First-principles data

Compound  Symmetry  Functional  Result
TaIrTe4  Cm  r2SCAN+rVV10  worst-axis resistivity scaling figure of merit ρ_0 × λ 458 ×10⁻¹⁶ Ω m²
YZn8  I4/mmm  r2SCAN  worst-axis resistivity scaling figure of merit ρ_0 × λ 19.2 ×10⁻¹⁶ Ω m²
Pd4BiSe  Imma  r2SCAN  worst-axis resistivity scaling figure of merit ρ_0 × λ 27.4 ×10⁻¹⁶ Ω m²
CaRh3Zn2  P6/mmm  r2SCAN  worst-axis resistivity scaling figure of merit ρ_0 × λ 14.1 ×10⁻¹⁶ Ω m²
Mn2Pd3Au2  C2/m  r2SCAN  worst-axis resistivity scaling figure of merit ρ_0 × λ 21.6 ×10⁻¹⁶ Ω m²
Cr4RuIr3  I4/mmm  r2SCAN  worst-axis resistivity scaling figure of merit ρ_0 × λ 8.36 ×10⁻¹⁶ Ω m²
Sc4COS2  P2/m  r2SCAN  worst-axis resistivity scaling figure of merit ρ_0 × λ 21.4 ×10⁻¹⁶ Ω m²
W6Fe7  R-3m  r2SCAN  worst-axis resistivity scaling figure of merit ρ_0 × λ 21.7 ×10⁻¹⁶ Ω m²
Zr6MoTe2  P-62m  r2SCAN  worst-axis resistivity scaling figure of merit ρ_0 × λ 38.2 ×10⁻¹⁶ Ω m²; current spin polarisation P 22 %
SrCaAg2  Pmma  r2SCAN  worst-axis resistivity scaling figure of merit ρ_0 × λ 23.4 ×10⁻¹⁶ Ω m²
LaCe2Ge  P21/m  r2SCAN  worst-axis resistivity scaling figure of merit ρ_0 × λ 79.9 ×10⁻¹⁶ Ω m²
HfTi2ZnN  P4/mmm  r2SCAN  worst-axis resistivity scaling figure of merit ρ_0 × λ 17.8 ×10⁻¹⁶ Ω m²; current spin polarisation P -50 %